Computed values

According to r2SCAN+rVV10, NaAgCeCl6 (space group P-31c) has a d_NN(Ce–Cl) of 2.64 Å, a d_NN(Ag–Cl) of 2.72 Å and a d_NN(Na–Cl) of 2.77 Å. At the r²SCAN level, intermetallic BaAu₂GaSn (space group P4/nmm) shows a d_NN(Au–Ga) of 2.65 Å, a d_NN(Au–Sn) of 2.79 Å and a d_NN(Ba–Ga) of 3.57 Å. According to r²SCAN, hafnium tantalum nitride (Hf₂TaN₄) (space group Fd3̄m) has a d_NN(Ta–N) of 1.98 Å and a d_NN(Hf–N) of 2.21 Å. At the r²SCAN level, Ca9Mn2N8 (space group Cm) shows a d_NN(Mn–N) of 1.64 Å and a d_NN(Ca–N) of 2.29 Å. According to r²SCAN, intermetallic Hf₂GaAl (space group P2₁/m) has a d_NN(Ga–Al) of 2.58 Å and a d_NN(Hf–Ga) of 2.82 Å. At the r²SCAN level, niobium tungsten molybdenum boride (NbW₂MoB₄) (space group Amm2) shows a smallest boron–boron separation d_min of 1.85 Å, a d_NN(W–B) of 2.32 Å, a d_NN(Mo–B) of 2.34 Å and a d_NN(Nb–B) of 2.35 Å. At the r2SCAN+rVV10 level, Ba6AuP3 (space group P21/m) shows a d_NN(Ba–P) of 3.14 Å and a d_NN(Ba–Au) of 3.37 Å. According to r²SCAN, Ti3Ni4Bi4 (space group I-42m) has a d_NN(Ti–Ni) of 2.50 Å and a d_NN(Ni–Bi) of 2.57 Å. According to r²SCAN, intermetallic V₅Fe (space group Cmmm) has a smallest vanadium–vanadium separation d_min of 2.51 Å and a d_NN(V–Fe) of 2.52 Å. According to r2SCAN+rVV10, RuI2Br (space group Amm2) has a d_NN(Ru–Br) of 2.50 Å and a d_NN(Ru–I) of 2.64 Å. At the r²SCAN level, intermetallic Ti₄InBi (space group Cmmm) shows a smallest titanium–titanium separation d_min of 2.83 Å, a d_NN(Ti–In) of 2.92 Å and a d_NN(Ti–Bi) of 2.94 Å. At the r²SCAN level, Sc2Mg2Co (space group I4/mmm) shows a d_NN(Sc–Co) of 2.73 Å and a smallest magnesium–magnesium separation d_min of 3.08 Å. According to r²SCAN, magnesium zinc sulfide (MgZn₃S₄) (space group P4̄3m) has a d_NN(Zn–S) of 2.34 Å and a d_NN(Mg–S) of 2.42 Å. According to r²SCAN, intermetallic Sc₄Pt₅In (space group P4/mmm) has a d_NN(Sc–Pt) of 2.78 Å and a d_NN(Pt–In) of 2.89 Å. At the r2SCAN+rVV10 level, CuGa₂Se₃I (space group Cm) shows a d_NN(Cu–Se) of 2.38 Å, a d_NN(Ga–Se) of 2.40 Å and a d_NN(Ga–I) of 2.55 Å. At the r2SCAN+rVV10 level, LaTl₅Po₄ (space group C2/m) shows a d_NN(Tl–Po) of 3.20 Å and a d_NN(La–Po) of 3.29 Å. At the r2SCAN+U level, Cs5PuO6 (space group C2/m) shows a d_NN(Pu–O) of 2.02 Å and a d_NN(Cs–O) of 2.90 Å. According to r2SCAN+U, Mo2P4O15 (space group P21) has a d_NN(P–O) of 1.48 Å and a d_NN(Mo–O) of 1.65 Å. At the r²SCAN level, intermetallic Ca₁₂Pd₆Sn (space group Im3̄) shows a smallest palladium–palladium separation d_min of 2.65 Å, a d_NN(Ca–Pd) of 2.80 Å and a d_NN(Ca–Sn) of 3.62 Å. At the r²SCAN level, CdSiO₃ (space group C2/c) shows a d_NN(Si–O) of 1.60 Å and a d_NN(Cd–O) of 2.15 Å. At the r²SCAN level, neodymium tantalum oxide (NdTaO₄) (space group P2₁/c) shows a d_NN(Ta–O) of 1.91 Å and a d_NN(Nd–O) of 2.32 Å. At the r²SCAN level, Rb2BaCr2O8 (space group R-3m) shows a d_NN(Cr–O) of 1.63 Å, a d_NN(Ba–O) of 2.75 Å and a d_NN(Rb–O) of 2.87 Å. At the r2SCAN+U level, calcium cerium tungsten oxide (Ca₂CeWO₆) (space group R3̄) shows a d_NN(W–O) of 1.98 Å, a d_NN(Ca–O) of 2.32 Å and a d_NN(Ce–O) of 2.37 Å. According to r²SCAN, KCuHfS3 (space group Cmcm) has a d_NN(Cu–S) of 2.27 Å, a d_NN(Hf–S) of 2.57 Å and a d_NN(K–S) of 3.17 Å.